Calculated properties

HSE06 run on Sc₃Au₄ (space group I4/mmm, tetragonal) (remark: doubtful: the average over energy may be far from the value at the Fermi level itself, and can even change the other way) finished: mean density of states in a window of roughly ±0.4 eV centred on E_F = 0.505 states/eV per atom
r2SCAN run on V4GeSiC2 (space group P-6m2) (remark: metallic, and in good metals electrons carry most of the heat) finished: Pugh's ratio B/G = 1.77, longitudinal sound velocity = 7.84 km s⁻¹, S-wave velocity V_S = 4.45 km s⁻¹, average elastic wave velocity v_m = 4.95 km s⁻¹, Debye temp. = 653 K, minimum lattice contribution to the thermal conductivity = 1.8 W/m·K
r2SCAN+rVV10 run on LaAg₃(CN)₆·3H₂O (space group P6₃/mcm, hexagonal) finished: V_zz(N) = -7.17 ×10²¹ V/m², quadrupole asymmetry parameter for nitrogen = 0.05, N quadrupolar coupling constant C_Q (absolute value) = 3.54 MHz, highest NQR transition frequency for N = 2.70 MHz, V_zz(H) = 3.82 ×10²¹ V/m², quadrupole asymmetry parameter for hydrogen = 0.14
r2SCAN run on NbMo2B4 (space group Immm) finished: V_zz(Nb) = 2.88 ×10²¹ V/m², quadrupole asymmetry parameter for niobium = 0.10, Nb quadrupolar coupling constant C_Q (absolute value) = 22.3 MHz, highest NQR transition frequency for Nb = 3.71 MHz, V_zz(Mo) = 3.46 ×10²¹ V/m², quadrupole asymmetry parameter for molybdenum = 0.03
r2SCAN run on Sr₃Al₃Ge₂SbO₁₄ (space group P321, trigonal) finished: modulus of rigidity = 52 GPa, modulus of elasticity = 134 GPa
r2SCAN run on Hf9W4Co (space group P63/mmc) finished: net magnetization = 0.00 μ_B/atom
r2SCAN+rVV10 run on SnMoS₂Se₂ (space group P-6m2, hexagonal) (remark: without LO-TO splitting) finished: highest Γ-point phonon frequency = 375 cm^-1
r2SCAN run on Rh₂ZnB₂ (space group I4/mmm, tetragonal) finished: V_zz(B) = -1.10 ×10²¹ V/m², quadrupole asymmetry parameter for boron = 0.00, B quadrupolar coupling constant C_Q (absolute value) = 1.08 MHz, highest NQR transition frequency for B = 0.541 MHz